{"formula": "Ca4YO10B3", "sg": "Cm, monoclinic", "xc": "r²SCAN", "main Raman peak position [cm⁻¹]": 940, "integrated intensity of the strongest Raman line as a percentage of the total": 14, "Raman efficiency (strongest line) [×10⁻⁹ per cm per sr]": 11, "Raman efficiency (total) [×10⁻⁹ per cm per sr]": 78, "average high-frequency dielectric constant ε∞": 3.02}
{"formula": "Sr6YAl(BO3)6", "sg": "R-3", "xc": "r²SCAN", "main Raman peak position [cm⁻¹]": 950, "integrated intensity of the strongest Raman line as a percentage of the total": 26, "Raman efficiency (strongest line) [×10⁻⁹ per cm per sr]": 22, "Raman efficiency (total) [×10⁻⁹ per cm per sr]": 84, "average high-frequency dielectric constant ε∞": 3.01}
{"formula": "NiAs-type NiTe", "sg": "P6_3/mmc, hexagonal", "xc": "r²SCAN", "main Raman peak position [cm⁻¹]": 120}
{"formula": "InScS2", "sg": "R3m, rhombohedral", "xc": "r²SCAN", "main Raman peak position [cm⁻¹]": 285, "integrated intensity of the strongest Raman line as a percentage of the total": 44, "Raman efficiency (strongest line) [×10⁻⁹ per cm per sr]": 2000, "Raman efficiency (total) [×10⁻⁹ per cm per sr]": 4500, "average high-frequency dielectric constant ε∞": 10.03}